Calculated properties

compound	space group	theory	result
ScAsO4	Cmcm	r2SCAN	absolute value of eQV_zz/h at the arsenic nucleus 39.1 MHz; frequency of the uppermost As NQR line 20.6 MHz
triclinic BaHg2TcF8	#2	r2SCAN	absolute value of eQV_zz/h at the technetium nucleus 21.3 MHz; frequency of the uppermost Tc NQR line 3.46 MHz
tetragonal Sr2Zn4Ge3Bi	#115	r2SCAN	absolute value of eQV_zz/h at the bismuth nucleus 492 MHz; frequency of the uppermost Bi NQR line 82.0 MHz
tetragonal NbPt6Zn	#123	r2SCAN	absolute value of eQV_zz/h at the zinc nucleus 2.84 MHz; frequency of the uppermost Zn NQR line 0.853 MHz
Gd3Fe5O12	Ia-3d	r²SCAN+U	absolute value of eQV_zz/h at the oxygen nucleus 1.99 MHz; frequency of the uppermost O NQR line 0.555 MHz
hexagonal Nd3NiGaS7	#173	r2SCAN	absolute value of eQV_zz/h at the gallium nucleus 1.01 MHz; frequency of the uppermost Ga NQR line 0.504 MHz
monoclinic Gd2MnCrO6	#14	r²SCAN+U	absolute value of eQV_zz/h at the chromium nucleus 12.3 MHz; frequency of the uppermost Cr NQR line 6.21 MHz; principal EFG component V_zz at the Mn site 5.58 ×10²¹ V/m²; manganese electric field gradient (EFG) asymmetry parameter 0.55; absolute value of eQV_zz/h at the manganese nucleus 44.6 MHz; frequency of the uppermost Mn NQR line 12.7 MHz
cubic Cu2MgMn3O8	#212	r²SCAN+U	absolute value of eQV_zz/h at the magnesium nucleus 6.38 MHz; frequency of the uppermost Mg NQR line 1.92 MHz; principal EFG component V_zz at the Mn site -1.64 ×10²¹ V/m²; manganese electric field gradient (EFG) asymmetry parameter 0.73; absolute value of eQV_zz/h at the manganese nucleus 13.1 MHz; frequency of the uppermost Mn NQR line 3.62 MHz
ScPd2Al2	C2/m	r2SCAN	absolute value of eQV_zz/h at the palladium nucleus 54.6 MHz; frequency of the uppermost Pd NQR line 14.8 MHz; principal EFG component V_zz at the Al site -1.86 ×10²¹ V/m²; aluminum electric field gradient (EFG) asymmetry parameter 0.40; absolute value of eQV_zz/h at the aluminum nucleus 6.58 MHz; frequency of the uppermost Al NQR line 1.92 MHz
Mg2TiGeN4	Pmn21	r2SCAN	absolute value of eQV_zz/h at the titanium nucleus 22.3 MHz; frequency of the uppermost Ti NQR line 4.47 MHz; principal EFG component V_zz at the Ge site 1.51 ×10²¹ V/m²; germanium electric field gradient (EFG) asymmetry parameter 0.56; absolute value of eQV_zz/h at the germanium nucleus 7.14 MHz; frequency of the uppermost Ge NQR line 1.16 MHz
tetragonal LiGdCl4	#88	r2SCAN	absolute value of eQV_zz/h at the gadolinium nucleus 17.3 MHz; frequency of the uppermost Gd NQR line 8.65 MHz; principal EFG component V_zz at the Cl site -6.24 ×10²¹ V/m²; chlorine electric field gradient (EFG) asymmetry parameter 0.50; absolute value of eQV_zz/h at the chlorine nucleus 12.3 MHz; frequency of the uppermost Cl NQR line 6.41 MHz